Computed values

At the HSE06+SOC level, n-type carriers in hexagonal Ca3(BO3)As [#194] shows a thermoelectric power at 600 K and a carrier density of 1e+18 cm⁻³ of -454 μV/K, a thermoelectric power at 600 K and a carrier density of 1e+19 cm⁻³ of -266 μV/K, a thermoelectric power at 600 K and a carrier density of 1e+20 cm⁻³ of -148 μV/K and a thermoelectric power at 600 K and a carrier density of 1e+21 cm⁻³ of -98 μV/K. According to HSE06, on the structure from r²SCAN, of the electrons alone, at long wavelengths, monoclinic Ag2HgSiSe2S2 [#5] has a HSE06 birefringence of 0.096 and a refractive index n (HSE06) of 2.600. At the r2SCAN level, monoclinic Sc3Sn4B [#13] shows a calculated electronic band gap of 0.0 eV. According to r2SCAN, orthorhombic Sc3S4 [#65] has an abs. cross section per particle volume (small sphere in water, 400–700 nm) of 3.7 μm²/μm³ and an abs. cross section per particle volume (small sphere in water, 700–1350 nm) of 20 μm²/μm³. At the PBEsol level, monoclinic Ra2SrCaBr8 [#12] shows a static dielectric constant ε0 of 13. According to r2SCAN, orthorhombic Ca3Cu2Ga2 [#57] has a plasma frequency of 1.93 eV, a root-mean-square Fermi velocity of 2.63 ×10⁵ m/s, a λ × ρ0 of 37.7 ×10⁻¹⁶ Ω m², an ωp,min of 1.48 eV, an ωp,max of 2.47 eV and a figure of merit ρλ along the optimal transport axis of 24.9 ×10⁻¹⁶ Ω m². According to r2SCAN, tetragonal Sc3Pd2Ga [#123] has a Ga-site Vzz of -3.20 ×10²¹ V/m², a η of the EFG at Ga of 0.00, a magnitude of the Ga quadrupole coupling constant of 13.3 MHz and a highest Ga NQR frequency of 6.63 MHz. According to PBEsol, ScRhNiGa [F-43m] (remark: without LO-TO splitting) has a top zone-centre optical mode of 267 1/cm.